{"compound": "rhombohedral MnNi3Mg3O8", "space_group": "R-3m, rhombohedral", "method": "HSE06", "magnetic moment [μB/formula unit]": 3.0}
{"compound": "monoclinic GaY5Te4", "space_group": "C2/m, monoclinic", "method": "r2SCAN+rVV10", "magnetic moment [μB/formula unit]": 0.00}
{"compound": "Heusler Co2VSi", "method": "RPBE", "magnetic moment [μB/formula unit]": 2.98}
{"compound": "orthorhombic TaO5P", "space_group": "Cmcm, orthorhombic", "method": "r²SCAN", "magnetic moment [μB/formula unit]": 0.00}
{"compound": "orthorhombic RhY2Si", "space_group": "Amm2, orthorhombic", "method": "r²SCAN", "magnetic moment [μB/formula unit]": 0.00}
{"compound": "orthorhombic Fe2Ca2P2CN", "space_group": "Imma, orthorhombic", "method": "HSE06", "remark": "another spin order may be lower", "magnetic moment [μB/formula unit]": 3.30}
{"compound": "orthorhombic NiZn2O4", "space_group": "Imma, orthorhombic", "method": "r2SCAN+U", "magnetic moment [μB/formula unit]": 0.00}
{"compound": "rhombohedral BiTmBa2O6", "space_group": "R-3, rhombohedral", "method": "r²SCAN", "remark": "4f moments left out", "magnetic moment [μB/formula unit]": 0.00}